Ni2Ag2TeO6 (C2/m, No. 12)
functional: r2SCAN+U
remark: elastically unstable
elastic constant (C46): 5.5 GPa

Y4AsPS2 (P2/m, No. 10)
functional: DFT-r2SCAN
elastic constant (C46): 21.9 GPa

NbTiP (Pnma, No. 62)
functional: DFT-r2SCAN
elastic constant (C11): 359 GPa
elastic constant (C12): 142 GPa
elastic constant (C13): 87.3 GPa
elastic constant (C22): 319 GPa
elastic constant (C23): 122 GPa
elastic constant (C33): 352 GPa

In2F3 (C2/m)
functional: DFT-r2SCAN
elastic constant (C44): 17.8 GPa
elastic constant (C55): 17.1 GPa
elastic constant (C66): 16.8 GPa
elastic constant (C15): -5.0 GPa
elastic constant (C25): -7.6 GPa
elastic constant (C35): -7.9 GPa

Sr6YCrB6O18 (R-3, No. 148)
functional: r2SCAN+U
elastic constant (C11): 142 GPa
elastic constant (C12): 49.5 GPa
elastic constant (C13): 61.3 GPa
elastic constant (C33): 203 GPa
elastic constant (C44): 49.4 GPa
elastic constant (C14): -0.6 GPa

Y8C5 (C2/m, No. 12)
functional: DFT-r2SCAN
elastic constant (C11): 157 GPa
elastic constant (C12): 24.7 GPa
elastic constant (C13): 25.8 GPa
elastic constant (C22): 158 GPa
elastic constant (C23): 66.3 GPa
elastic constant (C33): 160 GPa

MgZrMn2Ge2 (P4mm)
functional: DFT-r2SCAN
elastic constant (C11): 162 GPa
elastic constant (C12): 58.5 GPa
elastic constant (C13): 48.8 GPa
elastic constant (C33): 197 GPa
elastic constant (C44): 55.8 GPa
elastic constant (C66): 88.4 GPa

C12H8CdN8 (C2/c, No. 15)
functional: r2SCAN+rVV10
elastic constant (C46): 0.4 GPa

K2Tc3S6 (C2/c)
functional: DFT-r2SCAN
elastic constant (C44): 26.1 GPa
elastic constant (C55): 15.6 GPa
elastic constant (C66): 23.7 GPa
elastic constant (C15): -1.8 GPa
elastic constant (C25): 1.4 GPa
elastic constant (C35): 4.0 GPa

LaRbS2 (R-3m, No. 166)
functional: r2SCAN+rVV10
elastic constant (C11): 83.0 GPa
elastic constant (C12): 25.8 GPa
elastic constant (C13): 25.6 GPa
elastic constant (C33): 63.2 GPa
elastic constant (C44): 24.5 GPa
elastic constant (C14): 8.9 GPa

Sn2CuPd4Sr (R-3m, No. 166)
functional: DFT-r2SCAN
elastic constant (C11): 159 GPa
elastic constant (C12): 96.2 GPa
elastic constant (C13): 53.9 GPa
elastic constant (C33): 81.7 GPa
elastic constant (C44): 24.3 GPa
elastic constant (C14): -12.8 GPa

Ba2AgB2O6 (C2/m, No. 12)
functional: DFT-r2SCAN
elastic constant (C44): 30.2 GPa
elastic constant (C55): 23.8 GPa
elastic constant (C66): 15.5 GPa
elastic constant (C15): 4.9 GPa
elastic constant (C25): 1.9 GPa
elastic constant (C35): 6.1 GPa

C4H3AgN2O (P21/c, No. 14)
functional: r2SCAN+rVV10
elastic constant (C46): -0.8 GPa

C6H10BaNiO11 (Cc, No. 9)
functional: r2SCAN+U+rVV10
elastic constant (C44): 14.5 GPa
elastic constant (C55): 11.1 GPa
elastic constant (C66): 17.3 GPa
elastic constant (C15): 4.3 GPa
elastic constant (C25): 1.1 GPa
elastic constant (C35): 2.0 GPa

RhV12Si3 (Pmmm, No. 47)
functional: DFT-r2SCAN
elastic constant (C11): 347 GPa
elastic constant (C12): 139 GPa
elastic constant (C13): 151 GPa
elastic constant (C22): 371 GPa
elastic constant (C23): 131 GPa
elastic constant (C33): 365 GPa

V2OF5 (P1)
functional: r2SCAN+U
elastic constant (C24): -12.8 GPa
elastic constant (C25): -0.1 GPa
elastic constant (C26): -2.4 GPa
elastic constant (C34): 2.9 GPa
elastic constant (C35): 0.0 GPa
elastic constant (C36): 0.3 GPa